## Fm-3m PbS(111) on R-3m Ca2AsI(0001)
r2SCAN+rVV10 with HSE06 band edges results
valence offset (film less substrate): 0.19 eV